{"compound": "lithium silver gallium telluride (LiAgGa2Te4)", "space_group": "I-4", "method": "PBEsol", "unit cell volume [Å³]": 471.7, "number of atoms in the cell": 16}
{"compound": "Mo5W", "space_group": "P4/mmm", "method": "r2SCAN+SOC", "unit cell volume (6 atoms) [Å³]": 94.08}
{"compound": "La-Co-Al compound LaCo2Al9", "space_group": "P6/mmm", "method": "r2SCAN", "unit cell volume [Å³]": 204.6, "number of atoms in the cell": 12}
{"compound": "Y-Mg-Cu-Au compound YMgCuAu", "space_group": "F-43m", "method": "r2SCAN", "unit cell volume [Å³]": 310.2, "number of formula units Z": 4, "volume per atom [Å³]": 19.39}
{"compound": "zirconium niobium nitride (Zr2Nb3N5)", "space_group": "I4/mmm", "method": "PBEsol", "unit cell volume [Å³]": 220.3, "number of formula units Z": 2, "volume per atom [Å³]": 11.01}
{"compound": "lanthanum copper zinc silicide (La2CuZnSi2)", "space_group": "Amm2", "method": "PBEsol", "unit cell volume (Z = 2) [Å³]": 255.0}
{"compound": "Nb-Ir-Li compound NbIrLi", "space_group": "P-62m", "method": "MS2", "unit cell volume (Z = 3) [Å³]": 130.3}
{"compound": "cadmium telluride (CdTe)", "method": "SevenNet-l3i5+D3(BJ) (machine-learned potential)", "unit cell volume (8 atoms) [Å³]": 278.0, "volume per atom [Å³]": 34.75}
{"compound": "AlCu2S3ScSe", "space_group": "P1", "method": "PBEsol0+SOC", "unit cell volume [Å³]": 160.2, "number of atoms in the cell": 8}
{"compound": "calcium zirconium oxide (Ca2ZrO4)", "space_group": "C2/m", "method": "r2SCAN", "unit cell volume [Å³]": 221.1, "number of formula units Z": 2}
{"compound": "nickel palladium copper phosphide (Ni2PdCu3P6)", "space_group": "R-3", "method": "PET-OMat-S (machine-learned potential)", "unit cell volume (hexagonal axes, Z = 3) [Å³]": 509.3}
{"compound": "CsLaNF", "space_group": "R3m", "method": "PET-MAD-S 1.6+D3(BJ) (machine-learned potential)", "unit cell volume (hexagonal axes, 12 atoms) [Å³]": 266.0, "volume per atom [Å³]": 22.17}
{"compound": "CdLi2S2Se2Si", "space_group": "C2", "method": "PBEsol", "unit cell volume (Z = 2) [Å³]": 346.5}
{"compound": "tantalum molybdenum iridium silicide (TaMoIr2Si2)", "space_group": "Pmc2_1", "method": "PBEsol", "unit cell volume [Å³]": 171.7, "number of atoms in the cell": 12}
{"compound": "Pd-Ga-Sn compound PdGaSn", "space_group": "R3m", "method": "PBEsol", "unit cell volume (hexagonal axes) [Å³]": 167.2, "number of formula units Z": 3, "volume per atom [Å³]": 18.58}
{"compound": "titanium tungsten silicide (Ti2WSi2)", "space_group": "P4/mbm", "method": "MS-PBEl", "unit cell volume (Z = 2) [Å³]": 147.5}
{"compound": "RbMgLaMoO6", "space_group": "F-43m", "method": "PBE", "unit cell volume (Z = 4) [Å³]": 513.6}
{"compound": "MnP-type GePt", "space_group": "Pnma", "method": "PBE", "unit cell volume (8 atoms) [Å³]": 134.7, "volume per atom [Å³]": 16.84}
{"compound": "cesium rubidium lead chloride (CsRbPbCl4)", "space_group": "I4mm", "method": "r2SCAN+rVV10", "unit cell volume (14 atoms) [Å³]": 524.2}
{"compound": "HfZr4", "space_group": "Immm", "method": "MACE-MPA-0 (machine-learned potential)", "unit cell volume [Å³]": 228.6, "number of atoms in the cell": 10}
{"compound": "C2N2Ti7Zr", "space_group": "Imm2", "method": "PET-MAD-S 1.6 (machine-learned potential)", "unit cell volume (24 atoms) [Å³]": 315.9, "volume per atom [Å³]": 13.16}
{"compound": "hafnium titanium oxide (HfTiO4)", "space_group": "Pca2_1", "method": "r2SCAN", "unit cell volume (24 atoms) [Å³]": 259.7, "volume per atom [Å³]": 10.82}
{"compound": "tetragonal CaO3Ti", "space_group": "I4/mcm", "method": "r2SCAN", "unit cell volume [Å³]": 223.6, "number of atoms in the cell": 20}
{"compound": "BiSbSnTe4", "space_group": "R3m", "method": "LDA", "unit cell volume (hexagonal axes, Z = 3) [Å³]": 672.2}